Simulation summary

With r2SCAN meta-GGA, we obtain for RhPt (space group C2/m) an absorption of a small sphere in water (400 to 700 nm) of 7.7 μm²/μm³ and an absorption of a small sphere in water (700 to 1350 nm) of 1.5 μm²/μm³.
Calculations on Ga2O6Se (space group P4_2/mnm, #136) with r2SCAN meta-GGA yield an electron density of states mass of 0.26 m_e, an effective density of conduction states at 300 K of 3.3e+18 per cm³, a distance to the next conduction band of 1.60 eV, a hole mass of 1.6 m_e, a hole density of states mass of 1.6 m_e and an effective density of valence states at 300 K of 5.1e+19 per cm³.
With r2SCAN+U, we obtain for AsF6FeK (space group C2, #5) a Curie Weiss temperature of -0.43 K.
Calculations on As2CoCr (space group P-3m1, #164) with r2SCAN meta-GGA yield a permittivity at 633 nm (ε1) of 4.5 and a permittivity at 633 nm (ε2) of 15.